First-principles data

Crystal  Space group  Method  Result
In3PBi2  No. 123  HSE06 hybrid DFT  unit-cell volume 156.1 Å³; number of formula units Z 1; volume per atom 26.02 Å³
SnAs2  No. 62  r2SCAN meta-GGA  unit cell volume (12 atoms) 323.3 Å³; volume per atom 26.94 Å³
LiCaGaP2  No. 119  PET-OMat-S (machine-learned potential)  unit-cell volume (Z = 2) 187.5 Å³
Ni(NO3)3  Ima2  r²SCAN+U  unit cell volume (Z = 4) 823.2 Å³; volume per atom 15.83 Å³